Compound, Symmetry, Functional, Frohlich constant for electrons, Eb (electron polaron) [meV], e⁻ polaron eff. mass [mₑ], Fröhlich α (holes), Mean polar LO phonon energy [meV]
BaZnBe2(BO3)2F2, P-3, r²SCAN, 2.98, 183, 1.1, 7.54, 59